{"formula": "tetragonal Li3Gd3Mg12Ru2", "sg": "P4/mmm, no. 123", "xc": "a learned potential, which relaxed it where DFT didn't", "volume, as a learned potential alone relaxes it [Å³ per atom]": 21.74, "formation energy, as a learned potential alone relaxes it [eV per atom]": -0.090, "energy above rivals, as a learned potential alone relaxes it [meV per atom]": 10}
{"formula": "trigonal TiNb3WSi3", "sg": "P-31m, no. 162", "xc": "a learned potential, which relaxed it where DFT didn't", "volume, as a learned potential alone relaxes it [Å³ per atom]": 15.35, "formation energy, as a learned potential alone relaxes it [eV per atom]": -0.597, "energy above rivals, as a learned potential alone relaxes it [meV per atom]": 49}
{"formula": "orthorhombic RbCu3BeAs2", "sg": "Pnma, no. 62", "xc": "a learned potential, which relaxed it where DFT didn't", "volume, as a learned potential alone relaxes it [Å³ per atom]": 17.81, "formation energy, as a learned potential alone relaxes it [eV per atom]": -0.214, "energy above rivals, as a learned potential alone relaxes it [meV per atom]": 42}
{"formula": "rhombohedral Ti2NiBe3", "sg": "R-3m, no. 166", "xc": "a learned potential, which relaxed it where DFT didn't", "volume, as a learned potential alone relaxes it [Å³ per atom]": 11.29, "formation energy, as a learned potential alone relaxes it [eV per atom]": -0.240, "energy above rivals, as a learned potential alone relaxes it [meV per atom]": 32}